Formula	Space group	Functional	Result
orthorhombic Au3 Tm1	#59	r2SCAN meta-GGA	volume of the unit cell (8 atoms) 153.4 Å³
monoclinic As1 K1 La1 Rb1 Se4	#10	r2SCAN meta-GGA	volume of the unit cell (Z = 1) 245.7 Å³
orthorhombic B2 Cd1 O4	#66	PET-OMat-S (machine-learned potential)	volume of the unit cell 275.4 Å³; number of atoms in the cell 28
monoclinic In1 Rb2 Te2	#14	r2SCAN+rVV10	cell volume V (20 atoms) 853.6 Å³